| crystal | space group | system | functional | remark | result |
|---|---|---|---|---|---|
| Fe2Sr3O5 | No. 71 | - | hybrid DFT (HSE06) | - | calculated smallest valence-to-conduction band separation at the same k-point 2.38 eV |
| a-Y2O3–SiO2–MgO–Al2O3 (20.6 mol% Y2O3, 36.1 mol% SiO2, 34.8 mol% MgO, 8.4 mol% Al2O3) | - | - | hybrid DFT (HSE06) | a learned potential made the glass | calculated band gap E_g including band-tail states 5.522 eV |
| AlGa4Sb5 | No. 8 | neutral gallium-site vacancy (site 3 of 4), 30-atom supercell | DFT-PBEsol | - | net magnetic moment of the simulation cell (spin only) 1 μ_B; largest single-site spin moment (m_max) 0.096 μ_B |
| AgTi4N2 | No. 63 | - | DFT (r2SCAN) | - | calculated band gap E_g 0.00 eV |
| B20 MnSi | P213 | dilute P solute | DFT (r2SCAN) | it replaces Si | solution energy E_sol at solute saturation 0.37 eV; ΔV on adding the solute -1.7 Å³ per solute atom; magnetic moment m of the solute -0.1 μ_B |
| Au2La5Si2 | No. 64 | - | DFT (r2SCAN) | - | formation energy per atom -0.76 eV atom⁻¹ |
| TlAgThSe3 | Cmcm | - | r2SCAN+SOC | - | spin splitting ΔE_VB 0.00 meV; valence-band spin-splitting coefficient α 0.00 eV Å; CB spin splitting 0.00 meV; conduction-band spin-splitting constant α 0.00 eV Å |
| SnAg2Ni2Sb | No. 99 | - | hybrid DFT (HSE06) | - | formation energy per atom 0.02 eV atom⁻¹ |
| Sc8Zr | Fmm2 | - | DFT (r2SCAN) | - | number of interstitial electrons per formula unit 0.29 |
| SnRh2LaSb | No. 129 | - | DFT (r2SCAN) | - | Sb-5p N(E_F) per eV per Sb atom 0.36 |
| TlAgI2 | I4/mcm | holes | r2SCAN+SOC | - | highest power factor normalised by the relaxation time at 300 K 14 ×10¹⁰ W/(m K² s); highest power factor normalised by the relaxation time at 600 K 24 ×10¹⁰ W/(m K² s); highest power factor normalised by the relaxation time at 900 K 29 ×10¹⁰ W/(m K² s) |
| SrSO | Imm2 | on the lattice of CaSO | hybrid DFT (HSE06) | - | mean nearest-neighbour distance 1.869 Å; average nearest-neighbor distance at the 2-coordinate Sr site 2.326 Å |
| InCuHf | No. 189 | ε_biax = +0.5% in the (0001) plane | DFT (r2SCAN) | - | length of lattice vector a 6.838 Å; lattice constant c 4.011 Å; D_calc 10.94 g/cm³; mean nearest-neighbour distance 2.686 Å; shortest Hf nearest-neighbour distance 2.863 Å; d_max from Hf to its first coordination shell 3.552 Å |
| ScK3Sb2O6 | No. 164 | - | DFT (r2SCAN) | - | ΔE(VB1–VB2) 0.52 eV |
| tetragonal AuCsBr3 perovskite | No. 139 | - | rev-vdW-DF2 | - | formation energy per atom -0.92 eV atom⁻¹ |
| GaCo5La5 | No. 63 | - | DFT (r2SCAN) | - | lanthanum 5d occupation number per atom 2.4; mean energy of the filled lanthanum 5d states measured from the Fermi level -1.85 eV; lanthanum 4f occupation number per atom 0.2; mean energy of the filled lanthanum 4f states measured from the Fermi level -1.38 eV; cobalt 3d occupation number per atom 7.8; mean energy of the filled cobalt 3d states measured from the Fermi level -2.00 eV |
| Ca3Ge(SO4)2(OH)6·3H2O | P63/mmc | - | DFT (r2SCAN) | - | mean atoms-in-molecules (AIM) basin volume for Ca 11.9 Å³; mean atoms-in-molecules (AIM) basin volume for Ge 6.1 Å³; mean atoms-in-molecules (AIM) basin volume for H 1.9 Å³; mean atoms-in-molecules (AIM) basin volume for S 3.5 Å³; mean atoms-in-molecules (AIM) basin volume for O 15.6 Å³ |
| Cd3Te2Se | No. 9 | absolute temperature 300 K | r2SCAN+rVV10 | - | cubic-to-harmonic force ratio in percent at classical thermal displacements 25; percentage share of four-phonon interactions in the scattering of heat-conducting phonons 29; tunnelling contribution as a percentage of thermal conductivity 4 |
| Cu2Ca3SrO6 | No. 8 | - | r2SCAN and HSE06 | - | maximum thickness-shear-mode (TSM) coupling coefficient k² 0.3 %; maximum e_31,f of a clamped film 0.25 C/m²; largest energy harvesting figure of merit e_31,f²/ε 0.55 GPa |
| CsCl-type CdLa | - | - | DFT (r2SCAN) | - | intensity reflection coefficient at 450 nm 52 %; intensity reflection coefficient at 550 nm 61 %; intensity reflection coefficient at 633 nm 57 %; intensity reflection coefficient at 650 nm 57 % |
| Pa8CrS17 | No. 12 | - | DFT (r2SCAN) | - | Cr-3d N(E_F) per eV per Cr atom 0.36; Pa-6d N(E_F) per eV per Pa atom 0.15; Pa-5f N(E_F) per eV per Pa atom 1.22; S-3p N(E_F) per eV per S atom 0.030 |
| AlRbH2 | No. 62 | - | r2SCAN shifted to the HSE06 gap | - | calculated absorption threshold measured from the band-gap energy 0.00 eV; direct absorption onset at α = 10 μm⁻¹ 2.00 eV; photovoltaic efficiency limit of a 0.5 μm film from direct optical transitions 26.9 % |
| In3Pt12V | No. 123 | - | DFT (r2SCAN) | - | free-carrier plasma frequency 3.33 eV; √⟨v_F²⟩ 3.02 ×10⁵ m/s; ρ_0 × λ 14.6 ×10⁻¹⁶ Ω m²; smallest principal plasma frequency 2.62 eV; max. plasma freq. 3.63 eV; best-axis ρλ 12.4 ×10⁻¹⁶ Ω m² |
| IrCrV14 | No. 65 | - | DFT (r2SCAN) | - | formation energy per atom -0.14 eV atom⁻¹ |
| In4MnMgSe8 | No. 160 | - | r2SCAN+rVV10 | - | formation energy per atom -0.82 eV atom⁻¹ |
| Pd2S | P63/mmc | - | DFT (r2SCAN) | - | mean atomic volume 15.9 Å³/atom |
| L12 InPt3 | - | (111) in-plane biaxial strain of +1.6%, no out-of-plane cell relaxation | PET-OMAD-S (machine-learned potential) | - | strain energy E_s 11.17 meV per atom; average in-plane stress (tensile positive) 6.713 GPa |
| ZrVRh6 | P4/mmm | neutral Zr vacancy, 32-atom cell, from the pure elements | optB88-vdW | doubtful: it includes the strain energy of another functional's geometry | defect formation enthalpy ΔH_f 4.84 eV |
| NiCo2Rh | No. 25 | - | MACE-MPA-0 (machine-learned potential) | - | formation energy per atom 0.04 eV atom⁻¹ |
| VMn2S4 | No. 91 | - | r2SCAN+rVV10 | - | mean atomic volume 18.6 Å³/atom |
| NbScC2 | No. 194 | - | hybrid DFT (HSE06) | - | calculated band gap E_g 0.00 eV |
| Mg8Cu16AgGe7Te32 | No. 121 | - | r2SCAN+rVV10 | - | modulus of rigidity (G) 17 GPa; modulus of elasticity 46 GPa |